Computed values

Within r2SCAN meta-GGA, Al5As3Se3 (space group Pmm2) is found to have a M_tot per f.u. of 0.00 μ_B.
tetragonal VFe3N (space group P4/mmm) was studied in DFT (PBEsol) (remark: doubtful), where its M_tot per f.u. equals 3.65 μ_B.
Within r²SCAN+U+rVV10, monoclinic In2CrF5 (space group C2/m) is found to have a M_tot per f.u. of 0.00 μ_B.
Within MS1, tetragonal CdCuO2 (space group I-42d) (remark: another spin order may be lower) is found to have a M_tot per f.u. of 1.01 μ_B.
Within r2SCAN meta-GGA, orthorhombic VSn2 (space group Fddd) is found to have a M_tot per f.u. of 0.00 μ_B.
Within DFT (PBE), orthorhombic CaAl2ThO6 (space group Pmn21) is found to have a M_tot per f.u. of 0.00 μ_B.
Within r2SCAN meta-GGA, monoclinic Ca3GaN3 (space group C2/m) is found to have a M_tot per f.u. of 0.00 μ_B.
Within r²SCAN+rVV10, orthorhombic Pd2SeS (space group Cccm) is found to have a M_tot per f.u. of 0.00 μ_B.
Within r²SCAN+rVV10, tetragonal NaLaYb2O4 (space group I4/mmm) is found to have a M_tot per f.u. of 0.00 μ_B.
Within r²SCAN+rVV10, tetragonal ThOs2P2 (space group I4/mmm) is found to have a M_tot per f.u. of 0.00 μ_B.
Within r²SCAN+rVV10, monoclinic TlB4N4 (space group P2/m) is found to have a M_tot per f.u. of 0.00 μ_B.
Within r2SCAN meta-GGA, orthorhombic KMn2Cl7 (space group Cmmm) (remark: not the ground state) is found to have a M_tot per f.u. of 8.0 μ_B.
rhombohedral Hf2NiAl3 (space group R-3m) was studied in r2SCAN meta-GGA, where its M_tot per f.u. equals 0.00 μ_B.
orthorhombic BaNbO2N (space group Pmc21) was studied in r²SCAN+rVV10, where its M_tot per f.u. equals 0.00 μ_B.
monoclinic Mg2(OH)3Cl (space group Pm) was studied in rev-vdW-DF2, where its M_tot per f.u. equals 0.00 μ_B.
Within vdW-DF3-opt2, monoclinic MnB4 (space group P21/c) is found to have a M_tot per f.u. of 0.00 μ_B.
cubic Fe2CoGe (space group F-43m) was studied in revTPSS, where its M_tot per f.u. equals 5.05 μ_B.
Within DFT (PBEsol), χ-Fe5C2 is found to have a M_tot per f.u. of 7.72 μ_B.
Within r²SCAN+U, trigonal CeMoF6 (space group P312) is found to have a M_tot per f.u. of 4.0 μ_B.
trigonal Nb4C3Cl2 (space group P-3m1) was studied in r²SCAN+rVV10, where its M_tot per f.u. equals 0.00 μ_B.
Within r²SCAN+D3, rhombohedral (HF)3(NF3) (space group R3) is found to have a M_tot per f.u. of 0.00 μ_B.
Within PBE+U, monoclinic Mn6FeO8 (space group C2/m) (remark: another spin order may be lower) is found to have a M_tot per f.u. of 20.18 μ_B.
cubic CoIn4 (space group Im-3m) was studied in DFT-LDA, where its M_tot per f.u. equals 0.40 μ_B.
PbFeO(BO3) (space group Pnma) was studied in r²SCAN+U (remark: in its own antiferromagnetic order), where its M_tot per f.u. equals 0.00 μ_B.